r²SCAN run on Tb2CuGe6 in Amm2 finished: nearest neighbours (Cu–Ge) = 2.31 Å, nearest neighbours (Ge–Ge) = 2.46 Å, nearest neighbours (Tb–Ge) = 2.99 Å
r²SCAN run on Hf₄Sn₂N₃ (hafnium tin nitride) in P3̄m1 finished: cohesive energy = 6.41 eV/atom, states at Fermi level = 0.277 per eV per atom
r²SCAN with HSE06 band edges run on MgZn₇Se₈ (magnesium zinc selenide) in F4̄3m, Ce at the Zn position, 4b site (0.5, 0.5, 0.5), under growth conditions most favorable to the defect (remark: further charges may be stable) finished: formation energy with Fermi level at valence band top (charge +2) = 0.22 eV, formation energy with Fermi level at valence band top (charge +1) = 0.12 eV
HSE run on antifluorite Mg2Ge in Fm-3m, +1% biaxial strain in the (111) plane finished: computed smallest direct gap = 1.565 eV, energy relative to the unstrained cell = 1.747 meV/atom, mean in-plane stress, positive in tension = 1.273 GPa [measured: unstrained Mg2Ge (Fm-3m): smallest direct gap = 1.64 eV]
r²SCAN run on SmRhGe in Pnma finished: superconducting gap without 4f moments = 0.20 meV, gap spread without 4f moments = 48 %, London penetration depth without 4f moments = 81 nm, coherence length without 4f moments = 260 nm, Sommerfeld coefficient with phonon enhancement = 5.3 mJ/(K² mol of formula units), states of both spins at Fermi level = 0.48 per eV per atom
Meep, on r²SCAN run on Mg-Co-Cu compound Mg₄CoCu₃ in Pmm2 finished: wire-grid extinction ratio at 248 nm = 14.0 dB, wire-grid transmittance at 248 nm = 43 %
EAM (force field) run on Co2Ag3Cu in P3m1, (11-20) surface, 8.1 Å film finished: surface energy = 1.23 J/m²
r²SCAN with HSE06 band edges run on Ga₅As₃S₃ in Pmm2, Pm at the Ga position, 2g (0, 0.35, 0.03), in the defect's most favourable growth limit finished: formation energy with Fermi level in mid gap = 1.29 eV
r²SCAN run on BaMgMnN2 in P4/nmm finished: formation energy = -0.66 eV per atom
r²SCAN+rVV10 run on MgSiF6·6H2O in P21/c finished: energy above hull = 3 meV/atom, cohesive energy = 4.06 eV/atom, density = 1.87 g/cm³ [measured: density = 1.788 g/cm³]
r²SCAN run on Y₂Ir₁₂P₇ (yttrium iridium phosphide) in P3̄ finished: reflectance (450 nm) = 48 %, reflectance (550 nm) = 45 %, reflectance (633 nm) = 44 %, reflectance (650 nm) = 44 %
r²SCAN with HSE06's shift run on a-As₁₉Se₃₇S₄₄ (remark: a learned potential made the glass; this method failed a lab check: Tauc gap, between like materials) finished: computed Tauc gap = 1.81 eV
r²SCAN+rVV10 run on Rb₂DyErSe₄ (rubidium dysprosium erbium selenide) in P2/m (remark: 4f levels left out) finished: energy above hull = 0.0 meV/atom, density = 5.71 g/cm³
r²SCAN run on Hf-Mn-In compound Hf₅Mn₄In in P4/mmm finished: mean Bader charge (Hf) = 1.00 e, mean Bader charge (Mn) = -1.04 e, mean Bader charge (In) = -0.85 e
r²SCAN run on alpha-potassium acid fluoride in I4/mcm finished: field gradient Vzz (K) = 0.046 ×10²¹ V/m², field gradient's asymmetry (K) = 0.00, quadrupole coupling size (K) = 0.068 MHz, highest NQR line (K) = 0.034 MHz, field gradient Vzz (H) = 0.78 ×10²¹ V/m², field gradient's asymmetry (H) = 0.04
r²SCAN run on Ba₂InNbO₆ (barium indium niobate) in Fm3̄m finished: mean phonon frequency (Ba) = 100 cm-1, mean phonon frequency (In) = 186 cm-1, mean phonon frequency (Nb) = 258 cm-1, mean phonon frequency (O) = 375 cm-1
r²SCAN+rVV10 run on PdC₈O₂N₂H₁₀I₂ in P1̄ finished: energy above hull = 296 meV/atom, cohesive energy = 4.47 eV/atom, density = 2.75 g/cm³, formation energy with spin-orbit coupling = -0.158 eV/atom
HSE run on Ta-Co compound TaCo₂ in Fd3̄m, Mo at the Ta position, 1/8 substitution (remark: doubtful: the cells may be in different spin or electronic states, so their differences needn't come from the stated change) finished: density of states within about 0.4 eV of the Fermi level = 0.512 states/eV per atom, spin polarisation near the Fermi level = 21.38 %, net spin moment of the cell = 33.33 μB, largest spin moment on one atom = 2.154 μB
r²SCAN run on Ag₅F₂ (silver fluoride) in C2/m finished: unscreened plasma energy of free electrons = 4.53 eV, least unscreened plasma energy over polarisations = 2.38 eV, interband onset = 1.73 eV, sunlight absorbed by an opaque piece = 48 %, daylight through a 10 nm film = 50 %, width of hyperbolic range = 1.04 eV
r²SCAN run on Li₂SrP₂O₇ in R32 finished: hole mass (in the ab plane) = 16 m_e, hole mass (along c) = 1.9 m_e
r²SCAN+rVV10 run on W₂MoTe₄Se₂ in P6̄m2 finished: nearest neighbours (Mo–Se) = 2.56 Å, nearest neighbours (W–Te) = 2.71 Å
r²SCAN+rVV10 run on In₂Ge₂O₇(110) on a Te(101̄0) substrate finished: work of separation = 0.34 J/m², shortest distance across = 2.60 Å, interface dipole = 0.64 eV
r²SCAN+D4 run on Ag₂ZnCl₄ (silver zinc chloride) in I4̄ finished: volume = 24.6 Å³ per atom
r²SCAN run on Ni-Ru-Ga compound Ni₃RuGa₄ in P4/mmm finished: elastic constant (C11) = 237 GPa, elastic constant (C12) = 169 GPa, elastic constant (C13) = 145 GPa, elastic constant (C33) = 290 GPa, elastic constant (C44) = 90.2 GPa, elastic constant (C66) = 103 GPa